crystal & space group & functional & magnetisation [T] & spin polarisation at Fermi level [%] \\
\hline
Ag₂F₆In & #14 & DFT-r2SCAN & 0.081 & -100 \\